Computed values

When CrF3 in R-3c (temp. 600 K) is calculated with r²SCAN+U, the κ_L,a is 7.5 W m-1 K-1, the lattice contribution to the b-axis thermal conductivity is 7.5 W m-1 K-1 and the c-axis lattice thermal conductivity is 12 W m-1 K-1. When triple perovskite Ba3CoNb2O9 (temp. 300 K) is calculated with r²SCAN+U, the κ_ph is 4.7 W m-1 K-1, the lattice thermal conductivity without isotope scattering is 4.7 W m-1 K-1, the lattice thermal conductivity of a polycrystal with 100 nm grains is 3.5 W m-1 K-1, the lattice thermal diffusivity α_L is 1.9 mm²/s, the C_V/V is 2.47 MJ/(m³ K) and the heat-capacity-weighted anharmonic linewidth (% of frequency) is 2.2. When CaLaFeTiO6 in Pc (temp. 300 K) is calculated with r²SCAN+U, the κ_L,a is 3.8 W m-1 K-1, the lattice contribution to the b-axis thermal conductivity is 3.2 W m-1 K-1 and the c-axis lattice thermal conductivity is 3.8 W m-1 K-1. When YBi(PO4)2 in I-4m2 (at 600 K) is calculated with r²SCAN, the κ_ph is 3.7 W m-1 K-1, the lattice thermal conductivity without isotope scattering is 3.7 W m-1 K-1, the lattice thermal conductivity of a polycrystal with 100 nm grains is 3.0 W m-1 K-1, the lattice thermal diffusivity α_L is 1.3 mm²/s, the C_V/V is 2.89 MJ/(m³ K) and the heat-capacity-weighted anharmonic linewidth (% of frequency) is 3.0. When PbTa4O11 in R32 (at 300 K) is calculated with r²SCAN, the κ_ph is 1.8 W m-1 K-1, the lattice thermal conductivity without isotope scattering is 1.8 W m-1 K-1, the lattice thermal conductivity of a polycrystal with 100 nm grains is 1.6 W m-1 K-1, the lattice thermal diffusivity α_L is 0.75 mm²/s, the C_V/V is 2.43 MJ/(m³ K) and the heat-capacity-weighted anharmonic linewidth (% of frequency) is 4.4. We ran r²SCAN+U on TiSnNbO6 in P-31c (at 300 K) (remark: metallic, and in good metals electrons carry most of the heat; the lattice part leaves out scattering by electrons, so may be too high) and found that its κ_L,a is 5.8 W m-1 K-1, its lattice contribution to the b-axis thermal conductivity is 5.8 W m-1 K-1 and its c-axis lattice thermal conductivity is 4.0 W m-1 K-1. We ran r²SCAN+U on Mn2FeF6 in P42/mnm (temp. 300 K) and found that its κ_L,a is 5.3 W m-1 K-1, its lattice contribution to the b-axis thermal conductivity is 5.3 W m-1 K-1 and its c-axis lattice thermal conductivity is 6.9 W m-1 K-1. When NaMnCrF6 in P321 (temp. 600 K) is calculated with r²SCAN+U, the κ_ph is 1.4 W m-1 K-1, the lattice thermal conductivity without isotope scattering is 1.4 W m-1 K-1, the lattice thermal conductivity of a polycrystal with 100 nm grains is 1.3 W m-1 K-1, the lattice thermal diffusivity α_L is 0.44 mm²/s, the C_V/V is 3.06 MJ/(m³ K) and the heat-capacity-weighted anharmonic linewidth (% of frequency) is 7.7. When Ba2SnS3F2 in Pnma (temp. 300 K) is calculated with r²SCAN, the κ_ph is 2.5 W m-1 K-1, the lattice thermal conductivity without isotope scattering is 2.5 W m-1 K-1, the lattice thermal conductivity of a polycrystal with 100 nm grains is 1.6 W m-1 K-1, the lattice thermal diffusivity α_L is 1.5 mm²/s, the C_V/V is 1.60 MJ/(m³ K) and the heat-capacity-weighted anharmonic linewidth (% of frequency) is 2.1. We ran r²SCAN+rVV10 on Bi2Sb2S3 in R-3m (at 300 K) and found that its κ_L,a is 3.3 W m-1 K-1, its lattice contribution to the b-axis thermal conductivity is 3.3 W m-1 K-1 and its c-axis lattice thermal conductivity is 0.51 W m-1 K-1. We ran r²SCAN on Ba3(VO)2(PO4)4 in P-1 (temp. 300 K) and found that its κ_ph is 1.1 W m-1 K-1, its lattice thermal conductivity without isotope scattering is 1.1 W m-1 K-1, its lattice thermal conductivity of a polycrystal with 100 nm grains is 1.0 W m-1 K-1, its lattice thermal diffusivity α_L is 0.54 mm²/s, its C_V/V is 1.99 MJ/(m³ K) and its heat-capacity-weighted anharmonic linewidth (% of frequency) is 4.5. We ran r²SCAN+U on CoAuO2 in P63/mmc (temp. 300 K) and found that its κ_L,a is 87 W m-1 K-1, its lattice contribution to the b-axis thermal conductivity is 87 W m-1 K-1 and its c-axis lattice thermal conductivity is 45 W m-1 K-1. When marcasite-type OsTe2 (temp. 300 K) is calculated with r²SCAN, the κ_ph is 30 W m-1 K-1, the lattice thermal conductivity without isotope scattering is 34 W m-1 K-1, the lattice thermal conductivity of a polycrystal with 100 nm grains is 15 W m-1 K-1, the lattice thermal diffusivity α_L is 18 mm²/s, the C_V/V is 1.69 MJ/(m³ K) and the heat-capacity-weighted anharmonic linewidth (% of frequency) is 0.15. When BiTiRuO6 in P312 (at 300 K) is calculated with r²SCAN, the κ_ph is 2.7 W m-1 K-1, the lattice thermal conductivity without isotope scattering is 2.7 W m-1 K-1, the lattice thermal conductivity of a polycrystal with 100 nm grains is 2.2 W m-1 K-1, the lattice thermal diffusivity α_L is 1.0 mm²/s, the C_V/V is 2.55 MJ/(m³ K) and the heat-capacity-weighted anharmonic linewidth (% of frequency) is 3.5. We ran r²SCAN+U on MgNiF4 in I41md (at 600 K) and found that its κ_L,a is 5.7 W m-1 K-1, its lattice contribution to the b-axis thermal conductivity is 5.7 W m-1 K-1 and its c-axis lattice thermal conductivity is 7.9 W m-1 K-1. We ran r²SCAN on K2Sn2Si2O7 in P-3m1 (temp. 300 K) and found that its κ_L,a is 4.7 W m-1 K-1, its lattice contribution to the b-axis thermal conductivity is 4.7 W m-1 K-1 and its c-axis lattice thermal conductivity is 1.9 W m-1 K-1. When ordered In0.5Al0.5N in Pna21 (temp. 300 K) is calculated with r²SCAN, the κ_ph is 52 W m-1 K-1, the lattice thermal conductivity without isotope scattering is 52 W m-1 K-1, the lattice thermal conductivity of a polycrystal with 100 nm grains is 12 W m-1 K-1, the lattice thermal diffusivity α_L is 23 mm²/s, the C_V/V is 2.25 MJ/(m³ K) and the heat-capacity-weighted anharmonic linewidth (% of frequency) is 0.41. We ran r²SCAN+rVV10 on CuAuIn2Te4 in I-4 (temp. 300 K) and found that its κ_L,a is 1.1 W m-1 K-1, its lattice contribution to the b-axis thermal conductivity is 1.1 W m-1 K-1 and its c-axis lattice thermal conductivity is 0.83 W m-1 K-1. When Ca3SiO5 in P63mc (at 600 K) is calculated with r²SCAN, the κ_ph is 2.0 W m-1 K-1, the lattice thermal conductivity without isotope scattering is 2.0 W m-1 K-1, the lattice thermal conductivity of a polycrystal with 100 nm grains is 1.8 W m-1 K-1, the lattice thermal diffusivity α_L is 0.71 mm²/s, the C_V/V is 2.78 MJ/(m³ K) and the heat-capacity-weighted anharmonic linewidth (% of frequency) is 5.5. We ran r²SCAN+U on perovskite KCoF3 in Pm-3m (temp. 300 K) and found that its κ_ph is 3.4 W m-1 K-1, its lattice thermal conductivity without isotope scattering is 3.4 W m-1 K-1, its lattice thermal conductivity of a polycrystal with 100 nm grains is 3.1 W m-1 K-1, its lattice thermal diffusivity α_L is 1.2 mm²/s, its C_V/V is 2.76 MJ/(m³ K) and its heat-capacity-weighted anharmonic linewidth (% of frequency) is 6.8. When Ba2Ta2TeO10 in Pbca (at 600 K) is calculated with r²SCAN, the κ_ph is 1.4 W m-1 K-1, the lattice thermal conductivity without isotope scattering is 1.4 W m-1 K-1, the lattice thermal conductivity of a polycrystal with 100 nm grains is 1.3 W m-1 K-1, the lattice thermal diffusivity α_L is 0.56 mm²/s, the C_V/V is 2.53 MJ/(m³ K) and the heat-capacity-weighted anharmonic linewidth (% of frequency) is 3.9. We ran r²SCAN on AgWSbO6 in P-31c (at 600 K) and found that its κ_ph is 1.2 W m-1 K-1, its lattice thermal conductivity without isotope scattering is 1.3 W m-1 K-1, its lattice thermal conductivity of a polycrystal with 100 nm grains is 1.2 W m-1 K-1, its lattice thermal diffusivity α_L is 0.44 mm²/s, its C_V/V is 2.83 MJ/(m³ K) and its heat-capacity-weighted anharmonic linewidth (% of frequency) is 7.6. We ran r²SCAN on K2PtS2 in Immm (temp. 600 K) and found that its κ_ph is 1.8 W m-1 K-1, its lattice thermal conductivity without isotope scattering is 1.8 W m-1 K-1, its lattice thermal conductivity of a polycrystal with 100 nm grains is 1.5 W m-1 K-1, its lattice thermal diffusivity α_L is 1.1 mm²/s, its C_V/V is 1.68 MJ/(m³ K) and its heat-capacity-weighted anharmonic linewidth (% of frequency) is 4.8. When ordered CaZr0.5Ti0.5SiO5 in P-1 (temp. 600 K) is calculated with r²SCAN, the κ_ph is 2.2 W m-1 K-1, the lattice thermal conductivity without isotope scattering is 2.2 W m-1 K-1, the lattice thermal conductivity of a polycrystal with 100 nm grains is 2.1 W m-1 K-1, the lattice thermal diffusivity α_L is 0.73 mm²/s, the C_V/V is 3.07 MJ/(m³ K) and the heat-capacity-weighted anharmonic linewidth (% of frequency) is 6.5.